Simulation summary

formula & space group & theory & remark & result \\
\hline
barium strontium titanium oxide BaSrTi$_{2}$O$_{6}$ & Amm2, orthorhombic & rigid-ion Morse (force field) & doubtful & cell volume V 249.0 Å³; number of atoms in the cell 20 \\
Sr-Ag-Ga-Sn compound SrAgGa$_{2}$Sn & Imm2, orthorhombic & r²SCAN & - & cell volume V (Z = 2) 233.5 Å³ \\
MgZnO2 & P4/mmm & PET-OMat-S (machine-learned potential) & - & cell volume V 39.77 Å³; number of formula units Z 1 \\
La-Pd-Ni-Zn compound LaPdNiZn & R3m, rhombohedral & SevenNet-l3i5 (machine-learned potential) & - & cell volume V (hexagonal axes) 233.6 Å³; number of atoms in the cell 12 \\
Ag6ScAl5O12 & P-31m & GGA-PBEsol & - & cell volume V (Z = 1) 272.5 Å³ \\
indium nickel fluoride In$_{2}$NiF$_{4}$ & I4/mmm, tetragonal & CHGNet 0.3.0 (machine-learned potential) & not the ground state; doubtful: it relaxed to a cell whose proportions differ from the given one's by over 8% & cell volume V 225.2 Å³; number of formula units Z 2 \\
AgPtAuO4 & P2/m & r²SCAN & - & cell volume V 112.7 Å³; number of atoms in the cell 7 \\
Ta$_{2}$Si$_{2}$O$_{7}$ & Cmc2$_{1}$, orthorhombic & HSE & - & cell volume V (44 atoms) 561.4 Å³ \\
AgGa3Al3 & P-1 & r²SCAN & - & cell volume V 234.6 Å³; number of atoms in the cell 14; volume per atom 16.76 Å³ \\
Co-Pd compound CoPd & R$\bar{3}$m, rhombohedral & MEAM (force field) & - & cell volume V (hexagonal axes) 156.5 Å³; number of atoms in the cell 12 \\
Pt5Pb & Cmmm & GGA-PBEsol & - & cell volume V 194.7 Å³; number of atoms in the cell 12 \\
MgFeGaTe4 & Pm & r²SCAN & - & cell volume V (7 atoms) 228.6 Å³; volume per atom 32.66 Å³ \\
cobalt silver silicide CoAgSi$_{2}$ & Pmc2$_{1}$, orthorhombic & GGA-PBEsol & - & cell volume V 109.8 Å³; number of atoms in the cell 8 \\
MgSO$_{4}$ & I$\bar{4}$, tetragonal & r²SCAN & - & cell volume V (12 atoms) 204.5 Å³ \\
Heusler GaTiNi$_{2}$ & Fm$\bar{3}$m, cubic & rev-vdW-DF2 & - & cell volume V (16 atoms) 201.0 Å³ \\
Y2PdCu & P4/mmm & r²SCAN & - & cell volume V (4 atoms) 84.40 Å³ \\
Ba2GaO3Cl & P4/nmm & r²SCAN & - & cell volume V 248.5 Å³; number of atoms in the cell 14 \\
strontium copper germanide SrCu$_{9}$Ge$_{4}$ & I4/mcm, tetragonal & r²SCAN & - & cell volume V 801.9 Å³; number of atoms in the cell 56 \\
Ga$_{2}$InBN$_{4}$ & Pm, monoclinic & MACE-MPA-0 (machine-learned potential) & - & cell volume V 88.24 Å³; number of atoms in the cell 8 \\
Ca2LaAgS4 & P2/m & GGA-PBEsol & - & cell volume V (8 atoms) 181.1 Å³ \\
rock-salt NdSe & Fm-3m & r²SCAN & - & cell volume V (Z = 4) 217.8 Å³ \\
TiTa2Mo6 & P-31m & GGA-PBEsol & - & cell volume V (Z = 1) 142.1 Å³; volume per atom 15.79 Å³ \\
Ba2ZrHfO6 & P4/mmm & SevenNet-0 (machine-learned potential) & - & cell volume V 151.2 Å³; number of atoms in the cell 10 \\
Cu3ScO6 & Cmmm & HSE & - & cell volume V (20 atoms) 201.4 Å³ \\
niobium chromium silicide Nb$_{2}$CrSi$_{6}$ & C222, orthorhombic & MACE-MPA-0 (machine-learned potential) & - & cell volume V 249.3 Å³; number of atoms in the cell 18 \\
lithium oxide LiO$_{8}$ & Cm, monoclinic & GGA-PBEsol & - & cell volume V (18 atoms) 188.3 Å³ \\
Hf-Zr-Zn-In compound HfZrZnIn & P4mm, tetragonal & r²SCAN & - & cell volume V 79.20 Å³; number of atoms in the cell 4; volume per atom 19.80 Å³ \\
scandium tungsten silicide Sc$_{2}$W$_{4}$Si$_{5}$ & Ibam, orthorhombic & r²SCAN & - & cell volume V (44 atoms) 667.0 Å³ \\
vanadium selenide VSe$_{3}$ & P2$_{1}$/m, monoclinic & r²SCAN+rVV10 & - & cell volume V (Z = 6) 484.6 Å³ \\
Ti-Au-Sn compound Ti$_{5}$AuSn$_{3}$ & Ima2, orthorhombic & r²SCAN & - & cell volume V (Z = 8) 1341 Å³ \\
LiB$_{26}$N$_{26}$ & P$\bar{3}$, trigonal & r²SCAN+D4 & - & cell volume V 462.7 Å³; number of atoms in the cell 53; volume per atom 8.730 Å³ \\
CrLi$_{3}$H$_{2}$O$_{2}$ & Cmmm, orthorhombic & r²SCAN & - & cell volume V (16 atoms) 128.0 Å³; volume per atom 8.000 Å³ \\